SbYZr [I4/mmm, tetragonal] by DFT-PBEsol => unit cell volume 292.3 Å³, number of formula units Z 4